Simulation summary

C12H10CuIN6 (space group P-1, no. 2) by r2SCAN+rVV10 → mean atoms-in-molecules (AIM) basin volume for Cu 15.1 Å^3, mean atoms-in-molecules (AIM) basin volume for C 9.7 Å^3, mean atoms-in-molecules (AIM) basin volume for N 13.3 Å^3, mean atoms-in-molecules (AIM) basin volume for H 5.5 Å^3, mean atoms-in-molecules (AIM) basin volume for I 46.9 Å^3
Li2CeSc2Se6 (space group C2/m, no. 12) by DFT (r2SCAN) → mean atoms-in-molecules (AIM) basin volume for Li 4.0 Å^3, mean atoms-in-molecules (AIM) basin volume for Ce 19.0 Å^3, mean atoms-in-molecules (AIM) basin volume for Sc 10.8 Å^3, mean atoms-in-molecules (AIM) basin volume for Se 35.4 Å^3